Task: estimate the r²SCAN+U+rVV10 result for RbV2Br6 (space group C2/m, No. 12).
Answer: E_hull 43 meV per atom, total DOS at the Fermi energy 0.41 per eV per atom, bare Sommerfeld coefficient 8.73 mJ/(mol K²) and mass density 3.78 g/cm3

Task: estimate the DFT-r2SCAN result for Cu6OF11 (space group P1, No. 1).
Answer: E_hull 44 meV per atom, cohesive energy (E_coh) 3.67 eV per atom, total DOS at the Fermi energy 0.06 per eV per atom, bare Sommerfeld coefficient 2.5 mJ/(mol K²) and mass density 5.01 g/cm3

Q: What does r²SCAN+rVV10 give for Gd2NBr2 (space group P-3m1)?
A: The E_hull is 0.0 meV per atom, the cohesive energy (E_coh) is 5.21 eV per atom, the total DOS at the Fermi energy is 0.23 per eV per atom, the bare Sommerfeld coefficient is 2.70 mJ/(mol K²) and the mass density is 7.04 g/cm3.

Task: estimate the DFT-r2SCAN result for Nb4InB2P (space group P-6m2, No. 187).
Answer: E_hull 66 meV per atom, cohesive energy (E_coh) 6.20 eV per atom, total DOS at the Fermi energy 0.23 per eV per atom, bare Sommerfeld coefficient 4.40 mJ/(mol K²) and mass density 7.27 g/cm3

Q: What does r²SCAN+rVV10 give for Rb2ThPuS4 (space group P2/m)?
A: The E_hull is 44 meV per atom, the cohesive energy (E_coh) is 4.97 eV per atom, the total DOS at the Fermi energy is 0.31 per eV per atom, the bare Sommerfeld coefficient is 5.76 mJ/(mol K²), the mass density is 5.61 g/cm3 and the ΔEf with SOC is -1.945 eV per atom.

Q: What does DFT-r2SCAN give for TaNb2Ru5B2 (space group P4/mbm, No. 127)?
A: The E_hull is 0.0 meV per atom, the cohesive energy (E_coh) is 7.02 eV per atom, the total DOS at the Fermi energy is 0.19 per eV per atom, the bare Sommerfeld coefficient is 4.5 mJ/(mol K²), the mass density is 11.18 g/cm3 and the ΔEf with SOC is -0.556 eV per atom.

Task: estimate the DFT-r2SCAN result for Ca3MgAl (space group Pm-3m, No. 221).
Answer: E_hull 72 meV per atom, cohesive energy (E_coh) 2.41 eV per atom, total DOS at the Fermi energy 0.64 per eV per atom, bare Sommerfeld coefficient 7.55 mJ/(mol K²) and mass density 1.82 g/cm3

Task: estimate the r²SCAN+rVV10 result for CrTi2Se6 (space group C2/m, No. 12).
Answer: E_hull 19 meV per atom, cohesive energy (E_coh) 4.39 eV per atom, total DOS at the Fermi energy 0.23 per eV per atom, bare Sommerfeld coefficient 4.77 mJ/(mol K²) and mass density 5.20 g/cm3

Q: What does DFT-r2SCAN give for Li3Ni2H7 (space group I4/mmm, No. 139)?
A: The E_hull is 0.0 meV per atom, the cohesive energy (E_coh) is 2.85 eV per atom, the total DOS at the Fermi energy is 0.04 per eV per atom, the bare Sommerfeld coefficient is 1.0 mJ/(mol K²) and the mass density is 2.82 g/cm3.

Q: What does DFT-r2SCAN give for HfCoGe2 (space group P4/nmm)?
A: The E_hull is 38 meV per atom, the cohesive energy (E_coh) is 5.15 eV per atom, the total DOS at the Fermi energy is 0.40 per eV per atom, the bare Sommerfeld coefficient is 3.72 mJ/(mol K²), the mass density is 10.07 g/cm3 and the ΔEf with SOC is -0.434 eV per atom.

Q: What does DFT-r2SCAN give for NbFe4B2 (space group Cmmm, No. 65)?
A: The E_hull is 74 meV per atom, the cohesive energy (E_coh) is 5.63 eV per atom, the total DOS at the Fermi energy is 0.36 per eV per atom, the bare Sommerfeld coefficient is 5.95 mJ/(mol K²) and the mass density is 7.59 g/cm3.

Q: What does DFT-r2SCAN give for Y3RuZn8 (space group R3m, No. 160)?
A: The E_hull is 82 meV per atom, the cohesive energy (E_coh) is 2.86 eV per atom, the total DOS at the Fermi energy is 0.40 per eV per atom, the bare Sommerfeld coefficient is 11.3 mJ/(mol K²) and the mass density is 7.14 g/cm3.

Q: What does DFT-r2SCAN give for HfPd4Au5 (space group P-1, No. 2)?
A: The E_hull is 37 meV per atom, the cohesive energy (E_coh) is 4.36 eV per atom, the total DOS at the Fermi energy is 0.34 per eV per atom, the bare Sommerfeld coefficient is 8.0 mJ/(mol K²), the mass density is 15.89 g/cm3 and the ΔEf with SOC is -0.383 eV per atom.

Task: estimate the DFT-r2SCAN result for Ti2MnFe (space group P4/mmm, No. 123).
Answer: E_hull 9 meV per atom, cohesive energy (E_coh) 4.48 eV per atom, total DOS at the Fermi energy 0.82 per eV per atom, bare Sommerfeld coefficient 7.76 mJ/(mol K²) and mass density 6.20 g/cm3

Q: What does DFT-r2SCAN give for Ba2PdSbO6 (space group Fm-3m, No. 225)?
A: The E_hull is 38 meV per atom, the cohesive energy (E_coh) is 4.77 eV per atom, the total DOS at the Fermi energy is 0.13 per eV per atom, the bare Sommerfeld coefficient is 3.0 mJ/(mol K²), the mass density is 7.22 g/cm3 and the ΔEf with SOC is -1.990 eV per atom.

Task: estimate the DFT-r2SCAN result for Ca4AgO5 (space group I4/m, No. 87).
Answer: E_hull 41 meV per atom, cohesive energy (E_coh) 5.13 eV per atom, total DOS at the Fermi energy 0.42 per eV per atom, bare Sommerfeld coefficient 9.8 mJ/(mol K²) and mass density 4.28 g/cm3

Task: estimate the DFT-r2SCAN result for Ti3VAl2 (space group Cmmm).
Answer: E_hull 25 meV per atom, cohesive energy (E_coh) 4.63 eV per atom, total DOS at the Fermi energy 0.69 per eV per atom, bare Sommerfeld coefficient 9.78 mJ/(mol K²) and mass density 4.34 g/cm3

Task: estimate the DFT-r2SCAN result for Ta5MnRu6 (space group Immm).
Answer: E_hull 20 meV per atom, cohesive energy (E_coh) 7.14 eV per atom, total DOS at the Fermi energy 0.73 per eV per atom, bare Sommerfeld coefficient 20.6 mJ/(mol K²), mass density 14.03 g/cm3 and ΔEf with SOC -0.418 eV per atom

Task: estimate the DFT-r2SCAN result for FeCo2Sn3 (space group Pmma).
Answer: E_hull 141 meV per atom, cohesive energy (E_coh) 3.92 eV per atom, total DOS at the Fermi energy 0.53 per eV per atom, bare Sommerfeld coefficient 7.50 mJ/(mol K²), mass density 8.37 g/cm3 and ΔEf with SOC 0.068 eV per atom

Q: What does DFT-r2SCAN give for CaNbAl11 (space group C2/m)?
A: The E_hull is 70 meV per atom, the cohesive energy (E_coh) is 3.86 eV per atom, the total DOS at the Fermi energy is 0.31 per eV per atom, the bare Sommerfeld coefficient is 9.5 mJ/(mol K²) and the mass density is 3.10 g/cm3.

Task: estimate the DFT-r2SCAN result for La12Ru6Sn (space group Im-3, No. 204).
Answer: E_hull 86 meV per atom, cohesive energy (E_coh) 4.95 eV per atom, total DOS at the Fermi energy 0.96 per eV per atom, bare Sommerfeld coefficient 43.1 mJ/(mol K²), mass density 7.26 g/cm3 and ΔEf with SOC -0.305 eV per atom

Q: What does DFT-r2SCAN give for TiCo6As4 (space group P-6m2, No. 187)?
A: The E_hull is 124 meV per atom, the cohesive energy (E_coh) is 4.27 eV per atom, the total DOS at the Fermi energy is 0.41 per eV per atom, the bare Sommerfeld coefficient is 10.6 mJ/(mol K²) and the mass density is 8.40 g/cm3.

Q: What does DFT-r2SCAN give for Rb4NaHg3F12 (space group Im-3m, No. 229)?
A: The E_hull is 1 meV per atom, the cohesive energy (E_coh) is 3.07 eV per atom, the total DOS at the Fermi energy is 0.26 per eV per atom, the bare Sommerfeld coefficient is 12.2 mJ/(mol K²), the mass density is 5.54 g/cm3 and the ΔEf with SOC is -2.264 eV per atom.

Q: What does DFT-r2SCAN give for Pd7SnGe2 (space group I4/mmm, No. 139)?
A: The E_hull is 30 meV per atom, the cohesive energy (E_coh) is 4.46 eV per atom, the total DOS at the Fermi energy is 0.30 per eV per atom, the bare Sommerfeld coefficient is 7.0 mJ/(mol K²), the mass density is 10.34 g/cm3 and the ΔEf with SOC is -0.487 eV per atom.

Task: estimate the DFT-r2SCAN result for Au7In2Bi (space group Cmmm, No. 65).
Answer: E_hull 77 meV per atom, cohesive energy (E_coh) 3.15 eV per atom, total DOS at the Fermi energy 0.33 per eV per atom, bare Sommerfeld coefficient 7.8 mJ/(mol K²), mass density 13.53 g/cm3 and ΔEf with SOC -0.034 eV per atom

Q: What does DFT-r2SCAN give for ordered Ba0.375Sr0.125Ca0.5 (space group Pmn2_1, No. 31)?
A: The E_hull is 0.0 meV per atom, the cohesive energy (E_coh) is 2.04 eV per atom, the total DOS at the Fermi energy is 0.40 per eV per atom, the bare Sommerfeld coefficient is 0.94 mJ/(mol K²) and the mass density is 2.60 g/cm3.

Task: estimate the DFT-r2SCAN result for Ti6ZnSb (space group P-6m2).
Answer: E_hull 29 meV per atom, cohesive energy (E_coh) 4.28 eV per atom, total DOS at the Fermi energy 0.74 per eV per atom, bare Sommerfeld coefficient 14.00 mJ/(mol K²), mass density 5.82 g/cm3 and ΔEf with SOC -0.259 eV per atom

Task: estimate the DFT-r2SCAN result for YMn2GeC (space group Cmcm, No. 63).
Answer: E_hull 33 meV per atom, cohesive energy (E_coh) 4.87 eV per atom, total DOS at the Fermi energy 0.46 per eV per atom, bare Sommerfeld coefficient 5.45 mJ/(mol K²) and mass density 6.26 g/cm3

Q: What does DFT-r2SCAN give for YPd6Zn (space group P4/mmm)?
A: The E_hull is 38 meV per atom, the cohesive energy (E_coh) is 4.36 eV per atom, the total DOS at the Fermi energy is 0.90 per eV per atom, the bare Sommerfeld coefficient is 17.04 mJ/(mol K²) and the mass density is 10.35 g/cm3.

Q: What does DFT-r2SCAN give for Dy2Cu12Ga5 (space group R-3m, No. 166)?
A: The E_hull is 53 meV per atom, the total DOS at the Fermi energy is 0.41 per eV per atom, the bare Sommerfeld coefficient is 18.2 mJ/(mol K²) and the mass density is 8.87 g/cm3.

Task: estimate the DFT-r2SCAN result for VPd2Pt8 (space group C2/m, No. 12).
Answer: E_hull 4 meV per atom, cohesive energy (E_coh) 5.54 eV per atom, total DOS at the Fermi energy 1.17 per eV per atom, bare Sommerfeld coefficient 30.4 mJ/(mol K²), mass density 18.39 g/cm3 and ΔEf with SOC -0.235 eV per atom

Q: What does DFT-r2SCAN give for La2Zn3Ge (space group Pmm2, No. 25)?
A: The E_hull is 32 meV per atom, the cohesive energy (E_coh) is 3.27 eV per atom, the total DOS at the Fermi energy is 0.66 per eV per atom, the bare Sommerfeld coefficient is 9.30 mJ/(mol K²) and the mass density is 6.45 g/cm3.